Computed values

Crystal & Symmetry & Theory & Result \\
\hline
KH3PO4F & P3 & r2SCAN+rVV10 & cell volume V (Z = 1) 108.7 Å³ \\
Bi4SeSTe4 & Pm & HSE06+D3 & cell volume V 325.1 Å³; number of formula units Z 1; volume per atom 32.51 Å³ \\